First-principles data

SrCo₂F₆ (P3̄1m) was studied in r²SCAN+U, where its cell volume V (Z = 1) equals 129.1 Å³ and its volume per atom equals 14.34 Å³.
Within r2SCAN meta-GGA, Ag₃TeS (P1̄) is found to have a cell volume V (10 atoms) of 229.8 Å³.
Within r²SCAN-L, V₂Cr₃ (I4/mmm) is found to have a cell volume V of 120.0 Å³, a number of atoms in the cell of 10 and a volume per atom of 12.00 Å³.
GeN (Pnnm) was studied in HSE03, where its cell volume V equals 118.0 Å³, its number of atoms in the cell equals 8 and its volume per atom equals 14.75 Å³.
Within r2SCAN meta-GGA, berlinite (AlPO₄) (P3₁21) is found to have a cell volume V (18 atoms) of 232.0 Å³.
Co₂TiRuSi₈ (Pmm2) was studied in MACE-MPA-0 (machine-learned potential), where its cell volume V equals 170.5 Å³ and its number of atoms in the cell equals 12.
Within DFT (PBE), KInP₂S₇ (C2) is found to have a cell volume V of 602.5 Å³ and a number of atoms in the cell of 22.
Within r2SCAN meta-GGA, WAlO₄ (Immm) is found to have a cell volume V of 487.6 Å³ and a number of formula units Z of 8.
Mn₃NiN (P2₁/m) was studied in r²SCAN+rVV10, where its cell volume V (10 atoms) equals 115.4 Å³ and its volume per atom equals 11.54 Å³.
RbAlBiH (P3m1) was studied in DFT (PBEsol), where its cell volume V equals 109.7 Å³, its number of atoms in the cell equals 4 and its volume per atom equals 27.44 Å³.
Sr₂BiSbO₆ (R3̄) was studied in DFT (PBEsol), where its cell volume V (hexagonal axes, Z = 3) equals 442.9 Å³.
Ni₂CuAl₃ (P2/m) was studied in r2SCAN meta-GGA, where its cell volume V (6 atoms) equals 72.49 Å³.
Within SOGGA, Ti₃Fe₃Ir₃InGa₂ (Imm2) is found to have a cell volume V (Z = 2) of 321.9 Å³.
CaPtAl2 (Cmcm) was studied in DFT (PBEsol), where its cell volume V (16 atoms) equals 310.6 Å³.
Within SevenNet-0 (machine-learned potential), Na₃RbF₄ (Cmmm) is found to have a cell volume V (16 atoms) of 249.4 Å³.
Within r²SCAN+rVV10, Li₆I₅Br (C2/m) is found to have a cell volume V of 612.5 Å³, a number of atoms in the cell of 24 and a volume per atom of 25.52 Å³.